| Formula | Symmetry | Method | Remark | Result |
|---|---|---|---|---|
| Si$_3$As$_2$S$_3$ | P1, no. 1 | r2SCAN+rVV10 | - | unit cell volume (Z = 8) 1505 Å³ |
| dolomite CaMg(CO$_3$)$_2$ | - | B3LYP | - | unit cell volume (hexagonal axes) 327.9 Å³; number of atoms in the cell 30 |
| MoAlB MAB phase | - | LDA | - | unit cell volume 135.6 Å³; number of formula units Z 4; volume per atom 11.30 Å³ |
| PtSeTe | P3m1, no. 156 | LDA | - | unit cell volume 64.00 Å³; number of formula units Z 1; volume per atom 21.33 Å³ |
| Ga$_3$B$_3$As$_4$Sb$_2$ | P3m1, no. 156 | r2SCAN | - | unit cell volume (12 atoms) 236.8 Å³ |
| orthorhombic CaMnO$_3$ | - | SevenNet-0 (machine-learned potential) | not the ground state | unit cell volume 218.2 Å³; number of atoms in the cell 20 |
| Co$_2$AgCu$_2$Al$_5$ | Cm, no. 8 | r2SCAN | - | unit cell volume 274.6 Å³; number of formula units Z 2 |
| CoGa3O6 | R3 | PBE+U | - | unit cell volume (hexagonal axes) 292.8 Å³; number of atoms in the cell 30 |